Calculated properties

compound & space group & case & functional & result \\
\hline
CoFe$_{4}$MgO$_{8}$ & R3m, no. 160 & at 300 kelvin & r²SCAN+U & cubic anharmonicity of the forces at classical thermal amplitudes as a percentage of the harmonic term 16; percentage of the inverse lifetime of heat-carrying phonons due to four-phonon collisions 4; 100 × κ$_{C}$/(κ$_{P}$ + κ$_{C}$) 3 \\
BBaNaO$_{3}$ & C2/m, no. 12 & at 300 kelvin & r2SCAN & cubic anharmonicity of the forces at classical thermal amplitudes as a percentage of the harmonic term 15 \\
FeIn$_{2}$S$_{4}$ (iron diindium tetrasulfide) & I$\bar{4}$2m, no. 121 & at 300 kelvin & r²SCAN+rVV10 & cubic anharmonicity of the forces at classical thermal amplitudes as a percentage of the harmonic term 19; percentage of the inverse lifetime of heat-carrying phonons due to four-phonon collisions 11; 100 × κ$_{C}$/(κ$_{P}$ + κ$_{C}$) 1 \\
Cu$_{2}$Mg$_{11}$O$_{13}$ & C2/m, no. 12 & at 300 kelvin & r2SCAN & cubic anharmonicity of the forces at classical thermal amplitudes as a percentage of the harmonic term 13; percentage of the inverse lifetime of heat-carrying phonons due to four-phonon collisions 9; 100 × κ$_{C}$/(κ$_{P}$ + κ$_{C}$) 7 \\
F$_{7}$SnY & P2$_{1}$/c, no. 14 & at 300 kelvin & r2SCAN & cubic anharmonicity of the forces at classical thermal amplitudes as a percentage of the harmonic term 18; percentage of the inverse lifetime of heat-carrying phonons due to four-phonon collisions 13; 100 × κ$_{C}$/(κ$_{P}$ + κ$_{C}$) 24 \\
As$_{2}$CuO$_{2}$Y$_{2}$Zn & P$\bar{4}$m2, no. 115 & at 600 kelvin & r2SCAN & cubic anharmonicity of the forces at classical thermal amplitudes as a percentage of the harmonic term 25; percentage of the inverse lifetime of heat-carrying phonons due to four-phonon collisions 17; 100 × κ$_{C}$/(κ$_{P}$ + κ$_{C}$) 8 \\
CuSb$_{2}$F$_{12}$ (copper(II) hexafluoroantimonate) & P$\bar{1}$, no. 2 & at 300 kelvin & r²SCAN+rVV10 & cubic anharmonicity of the forces at classical thermal amplitudes as a percentage of the harmonic term 17; percentage of the inverse lifetime of heat-carrying phonons due to four-phonon collisions 17; 100 × κ$_{C}$/(κ$_{P}$ + κ$_{C}$) 19 \\
IrMg$_{2}$O$_{6}$Rh & R3, no. 146 & at 300 kelvin & r2SCAN & cubic anharmonicity of the forces at classical thermal amplitudes as a percentage of the harmonic term 14; percentage of the inverse lifetime of heat-carrying phonons due to four-phonon collisions 5; 100 × κ$_{C}$/(κ$_{P}$ + κ$_{C}$) 2 \\
Ca$_{2}$ClO$_{4}$V & Pbcm, no. 57 & at 300 kelvin & r2SCAN & cubic anharmonicity of the forces at classical thermal amplitudes as a percentage of the harmonic term 15; percentage of the inverse lifetime of heat-carrying phonons due to four-phonon collisions 11; 100 × κ$_{C}$/(κ$_{P}$ + κ$_{C}$) 26 \\
Cu$_{2}$S$_{3}$Si & Cmc2$_{1}$, no. 36 & at 300 kelvin & r2SCAN & cubic anharmonicity of the forces at classical thermal amplitudes as a percentage of the harmonic term 20; percentage of the inverse lifetime of heat-carrying phonons due to four-phonon collisions 14; 100 × κ$_{C}$/(κ$_{P}$ + κ$_{C}$) 2 \\
BaIn2Si3O10 & P21/m & at 600 K & r2SCAN & cubic anharmonicity of the forces at classical thermal amplitudes as a percentage of the harmonic term 19; percentage of the inverse lifetime of heat-carrying phonons due to four-phonon collisions 13; 100 × κ$_{C}$/(κ$_{P}$ + κ$_{C}$) 25 \\
Ba4CaMn2MoO12 & R3m & at 300 K & r²SCAN+U & cubic anharmonicity of the forces at classical thermal amplitudes as a percentage of the harmonic term 16; percentage of the inverse lifetime of heat-carrying phonons due to four-phonon collisions 20; 100 × κ$_{C}$/(κ$_{P}$ + κ$_{C}$) 33 \\